Simulation summary

r²SCAN run on Mg4Zn4S5Se3 in P3m1 finished: E_f = -1.23 eV atom⁻¹
r²SCAN run on ZnSnF4 in C2/c finished: E_f = -2.44 eV atom⁻¹
r²SCAN run on Ga2GeS4 in Cccm finished: hole effective mass along the c axis = 0.27 m0, hole effective mass along the b axis = 1.1 m0, hole eff. mass (a direction) = 2.1 m0
r²SCAN+U run on CrSn(PO4)2 in P21/m finished: number of electrons in occupied 3d states per Cr atom = 4.4, chromium 3d band centre (filled states only, valence band top at zero) = -1.49 eV, number of electrons in occupied 5s states per Sn atom = 0.6, tin 5s band centre (filled states only, valence band top at zero) = -10.75 eV, number of electrons in occupied 5p states per Sn atom = 0.9, tin 5p band centre (filled states only, valence band top at zero) = -8.19 eV